Simulation summary

Au4P2S6 (space group C2/m)
functional: r²SCAN+D4
total magnetic moment: 0.00 μB/formula unit

CaNi2Si2 (space group I4/mmm)
functional: r²SCAN+rVV10
total magnetic moment: 0.00 μB/formula unit